Task: estimate the HSE06 + spin-orbit coupling result for electrons in the conduction band of trigonal Li2CeN2 [#164] (remark: The electrons are so heavy that they may hop rather than move in bands, which the calculation assumes).
Answer: thermoelectric power at 900 K and a carrier density of 1e+18 cm⁻³ -915 uV/K, thermoelectric power at 900 K and a carrier density of 1e+19 cm⁻³ -717 uV/K, thermoelectric power at 900 K and a carrier density of 1e+20 cm⁻³ -519 uV/K and thermoelectric power at 900 K and a carrier density of 1e+21 cm⁻³ -320 uV/K

Task: estimate the r²SCAN+rVV10 result for orthorhombic C9H19AlN2 [#59].
Answer: average Bader charge of N -1.49 e, average Bader charge of H 0.02 e, average Bader charge of Al 2.43 e and average Bader charge of C 0.02 e

Task: estimate the r²SCAN+SOC result for In2SiS [R-3m].
Answer: ΔEf -0.10 eV per atom

Task: estimate the r²SCAN+U result for orthorhombic MgNiMoO(PO4)2 [#62].
Answer: ΔEf -2.33 eV per atom

Q: What does r²SCAN+rVV10 give for cristobalite-like GeSe2 [#122]?
A: The average linear thermal expansivity at room temperature is 11.6 ppm/°C, the average linear CTE (300–1000 K) is 11.9 ppm/°C, the fully quasi-harmonic thermal expansion coefficient at room temperature is 12.3 ppm/°C, the average Gruneisen parameter at room temperature is 0.49, the rate of pressure rise with temperature at constant volume at room temperature is 0.70 MPa/K and the volumetric expansion from zero-point vibrations relative to the static lattice is 0.29 % of volume.
As measured, GeSe2 (amorphous) has a linear thermal expansion coefficient of 15.7 10⁻⁶/K.

Q: What does r2SCAN give for rhombohedral Hf2Cr3Al [#166]?
A: The bulk modulus B0 is 92 GPa.

Task: estimate the r²SCAN+rVV10 with HSE06 band edges result for a Cr substitutional on Mo in 3R-MoSeS [#160].
Answer: transition level ε(0/−1) measured from the VBM 0.80 eV, transition level ε(0/−1) measured down from the CBM 0.57 eV, transition level ε(−1/−2) measured from the VBM 1.29 eV and transition level ε(−1/−2) measured down from the CBM 0.08 eV

Task: estimate the r2SCAN result for cubic Ba4Mg6F19 [#197].
Answer: ΔEf -3.87 eV per atom